Simulation summary

Hg2MgZnSe4 (space group Ama2) / DFT (PBEsol) / volume of the unit cell 847.6 Å³ / number of formula units Z 4
Pd2Cu2Sn (space group I4mm) / MACE-MPA-0 (machine-learned potential) / volume of the unit cell 154.4 Å³ / number of formula units Z 2 / volume per atom 15.44 Å³
BaAgAuZn2 (space group Imm2) / r2SCAN meta-GGA / volume of the unit cell (Z = 2) 229.8 Å³ / volume per atom 22.98 Å³
NaPrO2 (space group I4_1/amd) / r2SCAN meta-GGA / volume of the unit cell 254.9 Å³ / number of formula units Z 4
Pt7Sb (space group Fm-3m) / DFT (PBE) / volume of the unit cell (32 atoms) 519.7 Å³ / volume per atom 16.24 Å³
Na2SiTeO6 (space group R3) / DFT (PBEsol) / volume of the unit cell (hexagonal axes) 345.9 Å³ / number of atoms in the cell 30
PbCoF6 (space group C2/m) / r2SCAN+U / volume of the unit cell 244.0 Å³ / number of atoms in the cell 16
LaCo2 (space group I41/amd) / r2SCAN meta-GGA / volume of the unit cell 233.6 Å³ / number of atoms in the cell 12 / volume per atom 19.47 Å³
CaV6Re4O24 (space group R-3) / HSE06 hybrid DFT / volume of the unit cell (hexagonal axes) 1616 Å³ / number of atoms in the cell 105
CuNiVO4 (space group Cmcm) / r2SCAN+U / volume of the unit cell (Z = 4) 300.7 Å³
Zr3CuPd3Si2 (space group P-62m) / DFT (PBEsol) / volume of the unit cell (9 atoms) 144.4 Å³ / volume per atom 16.05 Å³
Ga3Br5 (space group C2/m) / r2SCAN+rVV10 / volume of the unit cell 1015 Å³ / number of formula units Z 4
HfAu3 (space group Pmmn) / vdW-DF2 / volume of the unit cell 162.6 Å³ / number of formula units Z 2 / volume per atom 20.33 Å³
MnAlBO4 (space group Pnma) / r2SCAN+U / volume of the unit cell (28 atoms) 260.4 Å³
Ge3As4 (space group P6_3/m) / r2SCAN meta-GGA / volume of the unit cell (Z = 2) 377.6 Å³
ScTe (space group P42/mcm) / r2SCAN+rVV10 / volume of the unit cell 201.7 Å³ / number of atoms in the cell 8